RhSi₃P₃ (P2₁, no. 4) by DFT-r2SCAN → mean longitudinal polar phonon 43 meV